tetragonal Ca9Rb2Se9 (I4/mmm) / r2SCAN+rVV10, harmonic / ratio of the lowest phonon gap's upper edge to its lower (1 if there is no gap) by r2SCAN: 1 / zero-point energy by r2SCAN: 26.1 meV per atom / vibrational entropy at 298 K by r2SCAN: 760 J/(mol K)
monoclinic K2NbO4H (Pc) / r2SCAN, harmonic / ratio of the lowest phonon gap's upper edge to its lower (1 if there is no gap) by r2SCAN: 1.02 / zero-point energy by r2SCAN: 85.9 meV per atom / vibrational entropy at 298 K by r2SCAN: 172.8 J/(mol K)